First-principles data

1. MgPd₃Sb in P2/m: r2SCAN electronic density of states at the Fermi level N(E_F) 0.34 per eV per atom
2. Li₂SnS₃ in C2/c, n-type carriers: HSE06 + spin-orbit coupling Seebeck coefficient S at T = 900 K and doping concentration 1e+18 cm⁻³ -692 μV K⁻¹, Seebeck coefficient S at T = 900 K and doping concentration 1e+19 cm⁻³ -495 μV K⁻¹, Seebeck coefficient S at T = 900 K and doping concentration 1e+20 cm⁻³ -300 μV K⁻¹, Seebeck coefficient S at T = 900 K and doping concentration 1e+21 cm⁻³ -122 μV K⁻¹